First-principles data

When orthorhombic ZnGeN2 in Pna21 is calculated with r²SCAN, the largest squared electromechanical coupling factor for thickness-shear vibration is 1.8 %, the largest effective e_31 of a substrate-clamped film is 0.59 C m⁻² and the max. energy harvesting FoM is 3.6 GPa.

When Cs2 Te3 in Cmc2₁ is calculated with r²SCAN+rVV10 and r²SCAN, the largest squared electromechanical coupling factor for thickness-shear vibration is 7.9 %, the largest effective e_31 of a substrate-clamped film is 0.25 C m⁻² and the max. energy harvesting FoM is 0.66 GPa.

We ran r²SCAN on O15 S2 Sb6 in Ccc2 and found that its largest squared electromechanical coupling factor for thickness-shear vibration is 7.5 %, its largest effective e_31 of a substrate-clamped film is 0.62 C m⁻² and its max. energy harvesting FoM is 2.0 GPa.